At the DFT (r2SCAN) level, perovskite-type CeRh3B shows a net magnetic moment per formula unit of 0.18 μB.
According to DFT (LDA), hexagonal VSe (No. 194) (remark: not the ground state) has a total magnetic moment of 2.38 μB per formula unit.
According to WC, cubic Mn2FeAl (No. 225) (remark: not the ground state) has a net moment of 6.93 μB per formula unit.
According to DFT (r2SCAN), hexagonal Hf2Mn12P7 (No. 174) (remark: the magnetic order is undecided) has a net magnetic moment of 0.00 μB/formula unit.
At the DFT (r2SCAN) level, tetragonal KCaBN2 (No. 107) shows a magnetic moment per formula unit of 0.00 μB.
According to DFT (r2SCAN), cubic YB6 (No. 221) has a net magnetic moment of 0.00 μB per formula unit.
According to hybrid DFT (HSE06), tetragonal Li2ZnSiTe4 (No. 121) has a magnetic moment of 0.00 μB/formula unit.
At the r2SCAN+U level, rhombohedral K2TlNi3F12 (No. 166) shows a total spin moment of 5.00 μB per formula unit.
At the DFT (r2SCAN) level, FePd2Au (P4/mmm) shows a total magnetic moment of 3.9 μB per formula unit.
At the DFT (r2SCAN) level, Sr-gehlenite (Sr2Al2SiO7) (No. 35) shows a total spin moment of 0.00 μB per formula unit.
According to DFT (r2SCAN), orthorhombic Ba2LaSc2AlO8 (No. 26) has a net moment per formula unit of 0.00 μB.
According to DFT (r2SCAN), TmPd6Bi (Fm-3m) (remark: 4f moments left out) has a magnetic moment of 0.00 μB per formula unit.
According to DFT (r2SCAN), hexagonal La3Ga (No. 194) has a magnetic moment of 0.00 μB per formula unit.
At the DFT (r2SCAN) level, monoclinic Li5InB4 (No. 10) shows a net moment of 0.00 μB per formula unit.
According to hybrid DFT (HSE06), cubic Y3Au3Sb4 (No. 220) has a total magnetic moment of 0.00 μB per formula unit.
According to DFT (r2SCAN), V7MnO12F4 (Amm2) (remark: another spin order may be lower) has a total spin moment per formula unit of 13.99 μB.
According to DFT-PBEsol, hexagonal CsRbTe (No. 189) has a net magnetic moment of 0.00 μB/formula unit.
At the r2SCAN+rVV10 level, cubic Cs3TaS4 (No. 217) shows a magnetic moment of 0.00 μB/formula unit.
According to PBE0, monoclinic Na4Al2TaNbO10 (No. 6) has a net moment of 0.00 μB per formula unit.
According to DFT (r2SCAN), Co2HfO6 (P-31m) has a total magnetic moment of 2.00 μB per formula unit.
According to DFT (r2SCAN), tetragonal Ni5Au3 (No. 139) (remark: another spin order may be lower) has a net moment of 3.26 μB per formula unit.
At the r2SCAN+U level, monoclinic Ba8V7O22 (No. 12) shows a net magnetic moment of 7.00 μB/formula unit.
At the DFT (r2SCAN) level, orthorhombic SrCo2Ga3 (No. 63) shows a net moment per formula unit of 0.00 μB.
According to DFT-PBE, α-BiB3O6 (C2) has a magnetic moment of 0.00 μB per formula unit.
At the DFT (r2SCAN) level, TlAgBi2SnS5 (R3m) shows a total magnetic moment of 0.00 μB/formula unit.
At the DFT (r2SCAN) level, orthorhombic Mn3As2 (No. 26) shows a net moment of 0.00 μB per formula unit.
At the DFT (r2SCAN) level, CsCl-type SmCd (No. 221) shows a total magnetic moment of 5.92 μB per formula unit.
At the DFT-PBEsol level, orthorhombic HfRuGe2 (No. 55) shows a total magnetic moment of 0.00 μB per formula unit.
According to DFT (r2SCAN), cubic TiMo (No. 221) has a total magnetic moment of 0.00 μB/formula unit.
According to hybrid DFT (HSE06), HfCrRuAl (F-43m) has a total magnetic moment of 3.0 μB per formula unit.
At the DFT (r2SCAN) level, orthorhombic V4GaAl (No. 65) shows a magnetic moment per formula unit of 0.00 μB.
At the rev-vdW-DF2 level, orthorhombic TiTe5 (No. 63) shows a total magnetic moment of 0.00 μB/formula unit.